Simulation summary

DFT-PBE run on diamond cubic Si (space group Fd-3m) finished: macroscopic Grüneisen parameter at 300 K = 0.497, constant-pressure heat capacity at 300 K = 20.09 J/(mol K), entropy at 298.15 K = 19.45 J/(mol K); vs experiment: Grüneisen parameter 0.44 (298 K, heat capacity taken from Debye model, expansion and bulk modulus), heat capacity 19.9 J/(mol K) (300 K), standard entropy 18.83 J/(mol K) (298.15 K)
DFT-PBE run on cubic CdS (space group F-43m), external pressure of 2 GPa finished: macroscopic Grüneisen parameter at 300 K = 0.376, constant-pressure heat capacity at 300 K = 46.38 J/(mol K), entropy at 298.15 K = 73.48 J/(mol K); vs experiment: CdS (P63mc) at ambient pressure: Grüneisen parameter 0.49 (298 K), heat capacity 47.6 J/(mol K) (300 K); CdS (wurtzite, P63mc) at ambient pressure: standard entropy 71 J/(mol K) (298 K)